Calculated properties

4H-SnS2 in P63mc, Fe on Sn's site, in the growth that favours it most by r²SCAN+rVV10 with HSE06 band edges → ΔH_f (E_F = E_VBM + E_g/2) 1.16 eV
Cu4KAsS4 in No. 4, Cu-on-K antisite, at the chemical potential limit most favorable to the defect by r²SCAN with HSE06 band edges (remark: further charges may be stable) → ΔH_f (E_F = E_VBM + E_g/2) 0.95 eV
SbSe2 in C2/m, P on Se's site, site 4i at 0.39 0 0.93, in the growth that favours it most by r²SCAN+rVV10 with HSE06 band edges → ΔH_f (E_F = E_VBM + E_g/2) 1.09 eV
Ga4CaO7 in No. 15, Ga-on-Ca antisite, at the chemical potential limit most favorable to the defect by r²SCAN with HSE06 band edges (remark: further charges may be stable) → ΔH_f (E_F = E_VBM + E_g/2) 0.46 eV
MgCu2SiTeSe3 in No. 8, F-on-Se substitution, Wyck. 2a, frac. coords. 0.89 0 0.74, most defect-favoring growth limit by r²SCAN with HSE06 band edges → ΔH_f (E_F = E_VBM + E_g/2) 2.12 eV
full-Heusler TiFe2Si, H in an interstitial position, at the chemical potential limit most favorable to the defect by r²SCAN with HSE06 band edges → ΔH_f (E_F = E_VBM + E_g/2) 2.06 eV
IrPTe in No. 61, S-on-P substitution, at the chemical potential limit most favorable to the defect by r²SCAN with HSE06 band edges → ΔH_f (E_F = E_VBM + E_g/2) 0.84 eV
SrMgP3O2N5 in P21/c, Al on Mg's site, in the growth that favours it most by r²SCAN with HSE06 band edges (remark: further charges may be stable) → ΔH_f (E_F = E_VBM + E_g/2) 1.09 eV
orthorhombic Sb2Se3 in Pnma, Ge on Sb's site, site 4c at 0.36 0.25 0.96, in the growth that favours it most by r²SCAN+rVV10 with HSE06 band edges → ΔH_f (E_F = E_VBM + E_g/2) 0.31 eV
Be4Te3Se in P-4m2, Li on Be's site, site 2g at 0 0.5 0.61, in the growth that favours it most by r²SCAN with HSE06 band edges → ΔH_f (E_F = E_VBM + E_g/2) -0.07 eV
delta-BiB3O6, Si-on-B substitution, Wyck. 4a, frac. coords. 0.07 0.67 0.55, most defect-favoring growth limit by r²SCAN with HSE06 band edges (remark: further charges may be stable) → ΔH_f (E_F = E_VBM + E_g/2) 1.05 eV
ZnCaO2 in No. 33, La-on-Ca substitution, at the chemical potential limit most favorable to the defect by r²SCAN with HSE06 band edges → ΔH_f (E_F = E_VBM + E_g/2) -0.62 eV
YBiO4 in P2/c, interstitial Bi, in equilibrium with the phases into which the crystal would decompose by r²SCAN with HSE06 band edges (remark: further charges may be stable) → ΔH_f (E_F = E_VBM + E_g/2) 2.32 eV
Ga2TeS4 in No. 87, Cl-on-S substitution, at the chemical potential limit most favorable to the defect by r²SCAN+rVV10 with HSE06 band edges (remark: further charges may be stable) → ΔH_f (E_F = E_VBM + E_g/2) 1.30 eV
Au2BaP4 in No. 70, C-on-P substitution, at the chemical potential limit most favorable to the defect by r²SCAN with HSE06 band edges → ΔH_f (E_F = E_VBM + E_g/2) 2.08 eV
Hf3N4 in No. 12, Li in an interstitial position, at the chemical potential limit most favorable to the defect by r²SCAN with HSE06 band edges → ΔH_f (E_F = E_VBM + E_g/2) -0.74 eV